First-principles data

ZnPb3 in I4/mmm by DFT-r2SCAN => unit cell volume (8 atoms) 222.6 Å³
Si3C in R3m by PET-MAD-S 1.6 (machine-learned potential) => unit cell volume (hexagonal axes) 174.8 Å³, number of atoms in the cell 12
Sc2HfCuAu2Zn3 in Amm2 by DFT-r2SCAN => unit cell volume (18 atoms) 311.0 Å³
AlAu in P213 by EAM (force field) => unit cell volume (Z = 4) 139.9 Å³
K4Mn2O7 in C2/m by r2SCAN+U => unit cell volume 437.8 Å³, number of formula units Z 2, volume per atom 16.84 Å³
AuRh7 in Fm-3m by MS-PBEl => unit cell volume 449.8 Å³, number of formula units Z 4
AlLaMn3N4 in I41/a by DFT-HSE06 => unit cell volume 1800 Å³, number of atoms in the cell 144
rock-salt sodium bromide in Fm-3m by DFT-PBEsol => unit cell volume 207.6 Å³, number of formula units Z 4, volume per atom 25.95 Å³
HfTi in Pm-3m by DFT-PBEsol => unit cell volume (2 atoms) 37.77 Å³
K2S3Tl2 in C2/m by r2SCAN+rVV10 => unit cell volume (14 atoms) 447.0 Å³
GaN4Pb2Ta in P4mm by DFT-PBEsol => unit cell volume (Z = 1) 117.3 Å³
CoTa7 in Im-3m by DFT-r2SCAN => unit cell volume 272.3 Å³, number of atoms in the cell 16, volume per atom 17.02 Å³
Sc3Zn4Si2 in P-62m by PET-MAD-S 1.6 (machine-learned potential) => unit cell volume (Z = 1) 147.5 Å³, volume per atom 16.39 Å³
Au8In2Y in C2/m by DFT-r2SCAN => unit cell volume (Z = 2) 429.9 Å³, volume per atom 19.54 Å³
Al3GaGe4Se4 in Pm by DFT (LDA) => unit cell volume 280.3 Å³, number of formula units Z 1
LuAg5 in C2/m by SOGGA => unit cell volume 212.9 Å³, number of atoms in the cell 12
geikielite (magnesium metatitanate) in R-3 by PET-MAD-S 1.6 (machine-learned potential) => unit cell volume (hexagonal axes) 306.7 Å³, number of formula units Z 6, volume per atom 10.22 Å³
Nb4S8Zn in P63/mmc by DFT-r2SCAN => unit cell volume 484.1 Å³, number of atoms in the cell 26
Cd2PbSe3 in I-4m2 by PBE+D3(BJ) => unit cell volume (Z = 2) 390.1 Å³, volume per atom 32.51 Å³
BaSrY4O8 in F-43m by LAK => unit cell volume 986.7 Å³, number of formula units Z 4, volume per atom 17.62 Å³
K4LaTe8Y3 in R-3m by r2SCAN+rVV10 => unit cell volume (hexagonal axes, Z = 3) 1720 Å³, volume per atom 35.83 Å³
Cr3Sn in Pm-3n by DFT-PBEsol => unit cell volume (8 atoms) 106.1 Å³, volume per atom 13.26 Å³
sodium hydrogen sulfide (NaHS) in P21/m by DFT-PBEsol => unit cell volume (Z = 2) 98.70 Å³, volume per atom 16.45 Å³
Cs24O24Pr7Sr in Cm by r2SCAN0 => unit cell volume (Z = 2) 3170 Å³, volume per atom 28.30 Å³
strontium dicarbide (SrC2) in C2/m by DFT-r2SCAN => unit cell volume (Z = 2) 114.6 Å³
PtSi4Ti2Zr in Pm by DFT-PBEsol => unit cell volume (Z = 1) 122.9 Å³, volume per atom 15.36 Å³
Cu2Al2Se3Te in C2 by DFT-PBE => unit cell volume 379.3 Å³, number of formula units Z 2
SSe4Sn5 in R-3m by DFT-PBEsol => unit cell volume (hexagonal axes, 30 atoms) 773.5 Å³
Cu2GeTe3 in Imm2 by PET-OMat-S (machine-learned potential) => unit cell volume 330.4 Å³, number of formula units Z 2, volume per atom 27.54 Å³
AlGa2La2 in P4/mbm by DFT-r2SCAN => unit cell volume 252.0 Å³, number of formula units Z 2
SrAl2ZrO6 in Imm2 by DFT-PBE => unit cell volume (Z = 2) 212.5 Å³
BiGa6O14P in R3m by SevenNet-0 (machine-learned potential) => unit cell volume (hexagonal axes) 798.9 Å³, number of formula units Z 3